formula & space group & functional & result \\
\hline
TiLi$_3$NaSe$_4$ & P$\bar{4}$3m, #215 & MACE-MPA-0 (machine-learned potential) & unit cell volume 238.8 Å³; number of atoms in the cell 9 \\
GaKH$_4$P$_4$O$_{14}$ & P$\bar{1}$, #2 & r2SCAN+rVV10 & unit cell volume (24 atoms) 264.5 Å³ \\
NiTiZr$_2$ & P4/mmm, #123 & DFT-LDA & unit cell volume (Z = 1) 68.04 Å³ \\
ZrPtGe & F-43m & PW91 & unit cell volume (Z = 4) 240.1 Å³ \\